Within optB88-vdW, orthorhombic AlBi₂In₃Sb₂ (No. 42) is found to have a cell volume V of 979.7 Å³ and a number of atoms in the cell of 32.
rhombohedral Hf₃Ir₂TaTi₆ (No. 160) was studied in MACE-MPA-0 (machine-learned potential), where its cell volume V (hexagonal axes, 36 atoms) equals 639.7 Å³.
Within DFT (r2SCAN), trigonal Al₁₀TiW (No. 149) is found to have a cell volume V of 185.9 Å³ and a number of formula units Z of 1.
rhombohedral CsN₄ReTi (No. 166) was studied in r2SCAN+rVV10, where its cell volume V (hexagonal axes) equals 862.7 Å³ and its number of atoms in the cell equals 42.
Within SevenNet-0 (machine-learned potential), tetragonal CuNbPtRh (No. 119) is found to have a cell volume V (Z = 2) of 119.3 Å³.
Within SOGGA, cubic GaMg₇ (No. 225) is found to have a cell volume V (32 atoms) of 685.4 Å³.
rhombohedral magnesium zirconium trioxide (MgZrO₃) (No. 161) was studied in DFT-PBEsol, where its cell volume V (hexagonal axes, 30 atoms) equals 342.8 Å³ and its volume per atom equals 11.43 Å³.
tetragonal AIS was studied in PET-MAD-S 1.6 (machine-learned potential), where its cell volume V (Z = 4) equals 393.8 Å³ and its volume per atom equals 24.61 Å³.